Simulation summary

crystal & space group & system & functional & remark & result \\
\hline
Mg$_2$V$_3$O$_8$ & C2/m, monoclinic & - & HSE06 & - & calculated bandgap 2.33 eV \\
BaSe$_2$S & P$\bar{4}$2$_1$m, tetragonal & - & PBEsol & without LO-TO splitting & top zone-centre optical mode 352 cm⁻¹ \\
Zr$_6$FeCu & I4/mmm, tetragonal & - & r2SCAN & - & per-atom electron population of the occupied Zr(4d) states 3.2; occupied Zr 4d band center relative to the Fermi level -1.53 eV; per-atom electron population of the occupied Fe(3d) states 6.9; occupied Fe 3d band center relative to the Fermi level -1.64 eV; per-atom electron population of the occupied Cu(3d) states 9.6; occupied Cu 3d band center relative to the Fermi level -3.53 eV \\
CsCeP$_2$S$_6$ & P2$_1$/c, monoclinic & - & r²SCAN+rVV10 & - & net magnetic moment μ 0.05 μB per atom \\
Sr2MnO4 & P21/c & - & r²SCAN+U & - & single-crystal elastic constant C46 -9.1 GPa \\
orthorhombic LuCrO$_3$ & - & - & r²SCAN+U & - & conduction-band effective mass 1.40 m₀ \\
hexagonal Ba$_3$YIr$_2$O$_9$ & - & - & r2SCAN & - & per-atom electron population of the occupied O(2p) states 5.0; occupied O 2p band center relative to the Fermi level -3.56 eV \\
K$_4$YNp$_3$S$_8$ & R$\bar{3}$m, rhombohedral & - & r²SCAN+rVV10 & - & m*$_{DOS}$ (electrons) 0.71 m₀; conduction-band effective DOS at room temperature 1.5e+19 per cm³; energy separation to the next conduction band of the same spin 0.00 eV; energy of the opposite-spin conduction band minimum above the CBM 0.38 eV; effective hole mass 1.4 m₀; hole DOS mass m$_{dh}$ 2.0 m₀ \\
Na$_6$O(SeO$_4$)$_2$ & Fm$\bar{3}$m, cubic & - & r²SCAN shifted to the HSE06 gap & - & direct absorption onset at α = 10 μm⁻¹ 6.20 eV; coefficient of direct absorption for 589 nm light 0.00 per μm; ideal solar cell efficiency for a 0.5 μm thick absorber with direct absorption only 1.8 % \\
LaCuTe & P4/nmm, tetragonal & same cell size and shape as LaAuTe & r2SCAN & - & lowest optical phonon frequency at Γ (imaginary shown as negative) -62.07 cm⁻¹ \\
Mo$_2$O$_3$ & R$\bar{3}$c, rhombohedral & - & Boltzmann equation in the hybrid HSE06 & - & wave-like tunneling fraction of κ$_L$ at room temperature from the Boltzmann transport equation with HSE06 0.48 %; average phonon linewidth-to-frequency ratio at room temperature from the Boltzmann transport equation with HSE06 0.39 % \\
ThCr$_2$Si$_2$ & I4/mmm, tetragonal & - & r²SCAN with spin–orbit coupling & - & magnetic anisotropy energy (MAE) 0.35 meV per magnetic atom \\
Ba$_2$TmInSe$_5$ & Cmc2$_1$, orthorhombic & - & r²SCAN+rVV10 and r²SCAN & - & single-crystal elastic constant C11 90.9 GPa; single-crystal elastic constant C12 23.4 GPa; single-crystal elastic constant C13 32.6 GPa; single-crystal elastic constant C22 55.8 GPa; single-crystal elastic constant C23 28.5 GPa; single-crystal elastic constant C33 63.3 GPa \\
Ta4WMo3 & Pmmm & - & r2SCAN & - & atomic volume 16.7 A^3/atom \\
MgCdZn$_2$O$_4$ & I$\bar{4}$2m, tetragonal & - & HSE06 & - & calculated minimum direct band gap 2.48 eV; calculated band gap including spin-orbit coupling 2.48 eV \\
Ba4SnP4 & P42/nmc & - & r²SCAN+rVV10 and r²SCAN & - & electron polaron coupling constant α 1.82; electron-polaron binding energy E$_b$ 50 meV; hole Fröhlich coupling constant 1.72; hole-polaron binding energy E$_b$ 47 meV; polaron mass for holes 1.3 m₀; mean longitudinal optical phonon energy 27 meV \\